Compound & Space group & Method & Cv (T = 50 K) [J/(mol K)] & Cv (T = 100 K) [J/(mol K)] & Cv (T = 200 K) [J/(mol K)] & Cv (T = 298 K) [J/(mol K)] & Cv (T = 600 K) [J/(mol K)] & Cv (T = 1000 K) [J/(mol K)] \\
\hline
Ba$_3$B$_2$Se$_6$ & C2/m, No. 12 & r2SCAN+rVV10 & 124 & 185 & 226 & 244 & 264 & 271 \\
Ba$_2$AgPtO$_6$ (barium silver platinum oxide) & I4/m, No. 87 & DFT (r2SCAN) & 61 & 121 & 186 & 214 & 239 & 246 \\